First-principles data

Calculations on triclinic SnSi3 (P1) with HSE06 yield a unit cell volume of 251.6 Å³ and a number of atoms in the cell of 12.

Calculations on trigonal MgZn2F6 (P-31m) with rev-vdW-DF2 yield a unit cell volume (Z = 1) of 104.4 Å³.